Computed values

## monoclinic scandium chromium molybdenum nitride (Sc₂CrMoN₄) (#5)
HSE results
average altermagnetic splitting ⟨ΔE⟩ from HSE06: 0.048 eV